DFT results

According to r²SCAN, Ag4(SO4)Te (P213) has an elastic stiffness constant C11 of 67.3 GPa, an elastic stiffness constant C12 of 32.0 GPa and an elastic stiffness constant C44 of 14.9 GPa. According to r²SCAN, Ti₅Si₂As (I4/mcm, tetragonal) has an elastic stiffness constant C11 of 316 GPa, an elastic stiffness constant C12 of 60.5 GPa, an elastic stiffness constant C13 of 99.4 GPa, an elastic stiffness constant C33 of 192 GPa, an elastic stiffness constant C44 of 101 GPa and an elastic stiffness constant C66 of 105 GPa. According to r²SCAN, MgZrO₃ (R-3, rhombohedral) has an elastic stiffness constant C11 of 295 GPa, an elastic stiffness constant C12 of 138 GPa, an elastic stiffness constant C13 of 81.1 GPa, an elastic stiffness constant C33 of 234 GPa, an elastic stiffness constant C44 of 72.5 GPa and an elastic stiffness constant C14 of 11.9 GPa. At the r²SCAN level, CaSb10O10S6 (C2/c) shows an elastic stiffness constant C46 of -0.2 GPa.